Calculated properties

[HSE06 hybrid DFT] Mo2W [No. 65]: calculated energy gap = 0.00 eV
[GGA-PBEsol] C4MoTi2Zr2 [No. 8]: density of states within about 0.2 eV of the Fermi energy = 0.448 states/eV per atom
[r2SCAN with HSE06 band edges] GaInO4Zn [No. 160], substitutional antimony impurity at the zinc site (remark: further charges may be stable): ZPL (h⁺ capture at q = +1) = 2.20 eV, structural relaxation energy after a defect of charge +1 captures a hole = 0.78 eV, ⟨ħω⟩ (h⁺ capture, initial q = +1) = 58 meV, lower bound to the Huang-Rhys S factor for hole capture at a centre in charge state +1 = 13.4, classical hole capture barrier (q = +1) = 0.65 eV, peak emission energy Eem for hole capture at charge +1 (if radiative) = 1.42 eV
[r2SCAN meta-GGA] In3IrSc8 [No. 186]: electronic DOS at the Fermi energy = 0.21 per eV per atom
[r2SCAN meta-GGA] ordered FeSe1.5S0.5 [No. 6], for T = 600 K: cubic anharmonicity of the forces at classical thermal amplitudes as a percentage of the harmonic term = 15, percentage share of four-phonon interactions in the scattering of heat-conducting phonons = 8, off-diagonal contribution to lattice thermal conductivity in percent = 1
[r2SCAN meta-GGA] Ga3Tb [No. 194]: a-axis plasma energy = 3.5 eV, c-axis plasma frequency = 6.2 eV
[r2SCAN meta-GGA] xifengite (Fe5Si3), substitutional nickel impurity at the iron site (8-fold site), substituted fraction x = 1/20: unit-cell edge length a = 6.700 Å, c lattice constant = 4.671 Å, mean dopant–neighbour distance over the 8 closest atoms = 2.368 Å, relative change in volume per atom = -0.171 %
[HSE06 hybrid DFT] K2HgSiSSe3 [Cm]: calculated direct band gap = 2.027 eV
[rMS-RPBEl] B2Se4Sn [No. 97]: V/N = 22.2 Å^3/atom
[r2SCAN meta-GGA] Al2CaPt [No. 63]: N(EF) including spin-orbit coupling = 0.38 per eV per atom, E_coh with spin-orbit coupling = 4.53 eV per atom
[r2SCAN meta-GGA] FeZnZr2 [No. 123]: plasma energy = 3.71 eV, root-mean-square Fermi velocity = 3.60 ×10⁵ m/s, bulk resistivity × electron mean free path = 14.3 ×10⁻¹⁶ Ω m², minimum plasma energy ħω_p = 3.51 eV, largest principal value of ωp = 3.81 eV, figure of merit ρλ along the optimal transport axis = 13.8 ×10⁻¹⁶ Ω m²
[r2SCAN+U] BiMnO4 [No. 88]: mn* parallel to the (001) plane = 1.9 m0, me*[001] = 7.8 m0
[r2SCAN+rVV10 with HSE06 band edges] P63/mmc Hf(0001)/P63/mmc MoTe2(0001) stack (remark: this method failed a lab check: a barrier's change between two metals on one substrate): Schottky barrier Φn = 0.50 eV, Schottky barrier Φp = 0.71 eV
[HSE06 hybrid DFT] chalcopyrite CuInS2 [I-42d]: unit-cell edge length a = 5.545 Å, c lattice constant = 11.18 Å, mass per unit volume = 4.684 g cm⁻³, mean nearest-neighbour distance = 2.376 Å, shortest S–X distance (X in the first shell) = 2.343 Å, largest S–ligand distance in the first coordination shell = 2.477 Å; vs experiment: a = 5.528, c = 11.08 Å (chalcopyrite, 298 K), density 4.75 g/cm³ (chalcopyrite)
[optB86b-vdW] Hf2Ti2CN3 [P-3m1]: V/N = 10.8 Å^3/atom
[r2SCAN+rVV10] C12H7LaN2O7 [Cc]: ΔHf = -0.75 eV per atom